Simulation summary

Task: estimate the Slack's formula on r2SCAN's elastic constants result for Ba3SrB8S16 [P422].
Answer: κ_lat at 300 K from Slack's equation 1.6 W/(m·K)

Q: What does Slack's formula on r2SCAN's elastic constants give for PtGeS [#29]?
A: The κ_lat at 300 K from Slack's equation is 12.5 W/(m·K).